DFT results

Calculations on MgCd4S3Te2 (space group Cm) with HSE06 yield an atomic volume of 28.9 Å³/atom.